First-principles data

Formula & Symmetry & Method & Result \\
\hline
ScW$_{5}$ & Cmmm & vdW-DF & cell volume 205.0 Å³; number of atoms in the cell 12 \\
KNbO3 & P4mm & r²SCAN+rVV10 & cell volume 64.15 Å³; number of atoms in the cell 5 \\
AgAlSiS$_{4}$ & I$\bar{4}$ & DFT-PBEsol & cell volume 299.0 Å³; number of atoms in the cell 14; volume per atom 21.35 Å³ \\
α-quartz SiO2 & P3221 & DFT-r2SCAN & cell volume 113.8 Å³; number of formula units Z 3 \\